First-principles data

- Tl₁₁Nb₃O₁₂(TeO₃) in R3, No. 146: HSE06 hybrid DFT cell volume (hexagonal axes, 90 atoms) 2194 Å³
- Ni₃Fe₂Te₂O₁₂ in R3, No. 146: r2SCAN meta-GGA cell volume (hexagonal axes, Z = 3) 589.4 Å³
- HoPd₂Si₂ in I4/mmm, No. 139: r2SCAN meta-GGA cell volume (Z = 2) 168.8 Å³
- TlSbO₃ in R-3, No. 148: DFT (PBEsol) cell volume (hexagonal axes) 532.9 Å³, number of formula units Z 6, volume per atom 17.76 Å³
- 3R-MoSSe: optB88-vdW cell volume (hexagonal axes, Z = 3) 179.4 Å³
- Heusler TaRu₂Al in Fm-3m, No. 225: DFT (PBE) cell volume (16 atoms) 236.6 Å³
- CaAlSi in Cmcm, No. 63: r2SCAN meta-GGA cell volume (12 atoms) 249.4 Å³, volume per atom 20.78 Å³
- RaVSe₃ in Cmc2₁, No. 36: r2SCAN meta-GGA cell volume (20 atoms) 548.2 Å³
- Ca₄TeS₃ in Pm-3m, No. 221: r2SCAN meta-GGA cell volume 205.2 Å³, number of formula units Z 1
- Ti₃ZnCu₂Ga₆ in C2/m, No. 12: PET-OMat-S (machine-learned potential) cell volume (24 atoms) 356.7 Å³
- Rb₂Ga₂SiGe in Amm2, No. 38: r2SCANh cell volume (12 atoms) 353.4 Å³
- P₃Cl₁₄Br in I4/m, No. 87: MACE-MPA-0+D3(BJ) (machine-learned potential) cell volume (Z = 2) 971.7 Å³